DFT results

Hf3CBi (Cmcm), gap: HSE06 / r²SCAN+rVV10, with independent particles / thickness for OD 3 at 193 nm: 49 nm / real part of the film's complex refractive index at 193 nm: 1.98 / extinction coefficient κ of the film at a wavelength of 193 nm: 2.17